Calculated properties

## cerium manganese uranium oxide (CeMn2UO8) [I-4]
r2SCAN+U results
magnetic moment at the Ce site: 0.12 μB
magnetic moment at the U site: 0.25 μB

## TiCu$_{2}$Al [Fm$\bar{3}$m], +3% uniaxial strain along [110], other dimensions held
DFT-r2SCAN results
remark: without LO-TO splitting
top zone-centre optical mode: 294 cm^-1

## YZrSn [P4/nmm]
DFT-r2SCAN results
ω$_{p}$: 2.63 eV
rms Fermi velocity ⟨v_F²⟩^(1/2): 3.41 ×10⁵ m/s
bulk resistivity × electron mean free path: 25.8 ×10⁻¹⁶ Ω m²
lowest plasma frequency ω$_{p}$: 1.42 eV
maximum Drude plasma frequency: 3.06 eV
ρλ along the most favorable axis: 19.5 ×10⁻¹⁶ Ω m²

## YPd2Ga2 [I4/mmm]
DFT-r2SCAN results
CIE 1976 lightness: 82
CIE a*: -2
b*: 24
CIELAB chroma C*: 24